DFT results

crystal; symmetry; functional; total magnetic moment per atom [μB/atom]
NiFe₂(PO₄)₂; P2₁; r2SCAN+U; 0.00